When Hf0.67Zr0.2Si0.13O2 glass is calculated with r2SCAN+rVV10 (remark: a learned potential made the glass), the c_v (harmonic, 100 K) is 0.129 J/(g K), the c_v (harmonic, 150 K) is 0.195 J/(g K), the c_v (harmonic, 200 K) is 0.247 J/(g K), the c_v (harmonic, 250 K) is 0.287 J/(g K), the c_v (harmonic, 300 K) is 0.317 J/(g K) and the c_v (harmonic, 400 K) is 0.356 J/(g K).

We ran r2SCAN+rVV10 on silicon barium magnesium oxynitride glass (Ba/(Si+Ba+Mg) = 0.28, Mg/(Si+Ba+Mg) = 0.13, N/(N+O) = 0.43) (remark: a learned potential made the glass) and found that its c_v (harmonic, 500 K) is 0.610 J/(g K) and its c_v (harmonic, 600 K) is 0.642 J/(g K).

We ran r2SCAN+rVV10 on Si0.95Al0.05O1.98 glass (remark: a learned potential made the glass; the cells have voids) and found that its c_v (harmonic, 500 K) is 0.971 J/(g K) and its c_v (harmonic, 600 K) is 1.04 J/(g K).

When silicon zirconium oxynitride glass (Zr/(Si+Zr) = 0.07, N/(N+O) = 0.2) is calculated with r2SCAN+rVV10 (remark: a learned potential made the glass; the cells have voids), the c_v (harmonic, 100 K) is 0.226 J/(g K), the c_v (harmonic, 150 K) is 0.368 J/(g K), the c_v (harmonic, 200 K) is 0.490 J/(g K), the c_v (harmonic, 250 K) is 0.594 J/(g K), the c_v (harmonic, 300 K) is 0.682 J/(g K) and the c_v (harmonic, 400 K) is 0.815 J/(g K).

We ran r2SCAN+rVV10 on Hf0.82Al0.18O1.91 glass (remark: a learned potential made the glass) and found that its c_v (harmonic, 500 K) is 0.352 J/(g K) and its c_v (harmonic, 600 K) is 0.365 J/(g K).

When Si0.62Al0.31B0.07O1.81 glass is calculated with r2SCAN+rVV10 (remark: a learned potential made the glass), the c_v (harmonic, 100 K) is 0.268 J/(g K), the c_v (harmonic, 150 K) is 0.422 J/(g K), the c_v (harmonic, 200 K) is 0.554 J/(g K), the c_v (harmonic, 250 K) is 0.665 J/(g K), the c_v (harmonic, 300 K) is 0.758 J/(g K) and the c_v (harmonic, 400 K) is 0.899 J/(g K).

When glassy Co0.69B0.31 is calculated with r2SCAN (remark: a learned potential made the glass), the c_v (harmonic, 500 K) is 0.524 J/(g K) and the c_v (harmonic, 600 K) is 0.536 J/(g K).

We ran r2SCAN+rVV10 on Si-H glass (31 at.% H, balance Si, density 1.891 g/cm³) (remark: a learned potential made the glass) and found that its c_v (harmonic, 100 K) is 0.327 J/(g K), its c_v (harmonic, 150 K) is 0.508 J/(g K), its c_v (harmonic, 200 K) is 0.656 J/(g K), its c_v (harmonic, 250 K) is 0.767 J/(g K), its c_v (harmonic, 300 K) is 0.849 J/(g K) and its c_v (harmonic, 400 K) is 0.956 J/(g K).

We ran r2SCAN+rVV10 on Ge0.39S0.61 glass (remark: a learned potential made the glass) and found that its c_v (harmonic, 100 K) is 0.274 J/(g K), its c_v (harmonic, 150 K) is 0.360 J/(g K), its c_v (harmonic, 200 K) is 0.413 J/(g K), its c_v (harmonic, 250 K) is 0.445 J/(g K), its c_v (harmonic, 300 K) is 0.465 J/(g K) and its c_v (harmonic, 400 K) is 0.488 J/(g K).

We ran r2SCAN+rVV10 on Ge0.3As0.39Se0.31 glass (remark: a learned potential made the glass) and found that its c_v (harmonic, 500 K) is 0.323 J/(g K) and its c_v (harmonic, 600 K) is 0.326 J/(g K).

When Si0.1As0.05Te0.5S0.35 glass is calculated with r2SCAN+rVV10 (remark: a learned potential made the glass; the alloy has partly unmixed), the c_v (harmonic, 500 K) is 0.295 J/(g K) and the c_v (harmonic, 600 K) is 0.298 J/(g K).

When amorphous Co52Fe36B12 is calculated with r2SCAN (remark: a learned potential made the glass), the c_v (harmonic, 500 K) is 0.458 J/(g K) and the c_v (harmonic, 600 K) is 0.464 J/(g K).

When aluminum silicon oxynitride glass (Si/(Al+Si) = 0.45, N/(N+O) = 0.42) is calculated with r2SCAN+rVV10 (remark: a learned potential made the glass), the c_v (harmonic, 500 K) is 0.987 J/(g K) and the c_v (harmonic, 600 K) is 1.05 J/(g K).

We ran r2SCAN+rVV10 on Ag0.15Ge0.09Te0.56S0.2 glass (remark: a learned potential made the glass) and found that its c_v (harmonic, 100 K) is 0.190 J/(g K), its c_v (harmonic, 150 K) is 0.215 J/(g K), its c_v (harmonic, 200 K) is 0.227 J/(g K), its c_v (harmonic, 250 K) is 0.234 J/(g K), its c_v (harmonic, 300 K) is 0.238 J/(g K) and its c_v (harmonic, 400 K) is 0.242 J/(g K).

When Si0.65C0.08N0.18O0.09 glass (density 2.671 g/cm³) is calculated with r2SCAN+rVV10 (remark: a learned potential made the glass), the c_v (harmonic, 500 K) is 0.908 J/(g K) and the c_v (harmonic, 600 K) is 0.952 J/(g K).

We ran r2SCAN+rVV10 on silicon barium oxynitride glass (Ba/(Si+Ba) = 0.28, N/(N+O) = 0.4) (remark: a learned potential made the glass) and found that its c_v (harmonic, 500 K) is 0.615 J/(g K) and its c_v (harmonic, 600 K) is 0.650 J/(g K).

When amorphous Ge36Sb32Te32 is calculated with r2SCAN+rVV10 (remark: a learned potential made the glass), the c_v (harmonic, 500 K) is 0.232 J/(g K) and the c_v (harmonic, 600 K) is 0.233 J/(g K).

We ran r2SCAN+rVV10 on Ti0.82Bi0.18O1.91 glass (remark: a learned potential made the glass) and found that its c_v (harmonic, 500 K) is 0.602 J/(g K) and its c_v (harmonic, 600 K) is 0.623 J/(g K).

When a-SiO2-Al2O3-B2O3-MgO (20.5 mol% MgO, 10.2 mol% Al2O3 and 10.2 mol% B2O3, balance SiO2) is calculated with r2SCAN+rVV10 (remark: a learned potential made the glass), the c_v (harmonic, 100 K) is 0.280 J/(g K), the c_v (harmonic, 150 K) is 0.443 J/(g K), the c_v (harmonic, 200 K) is 0.580 J/(g K), the c_v (harmonic, 250 K) is 0.694 J/(g K), the c_v (harmonic, 300 K) is 0.789 J/(g K) and the c_v (harmonic, 400 K) is 0.932 J/(g K).

We ran r2SCAN+rVV10 on Zn0.63Ga0.37O1.185 glass (remark: a learned potential made the glass) and found that its c_v (harmonic, 500 K) is 0.573 J/(g K) and its c_v (harmonic, 600 K) is 0.590 J/(g K).